r²SCAN run on Ba2TiZrO6 (barium titanium zirconium oxide) [P4/mmm] finished: unit cell volume = 138.1 Å³, number of atoms in the cell = 10, volume per atom = 13.81 Å³
PET-OMat-S (machine-learned potential) run on Ta5Ti3 [Im-3m] finished: volume of the conventional unit cell (Z = 2) = 283.8 Å³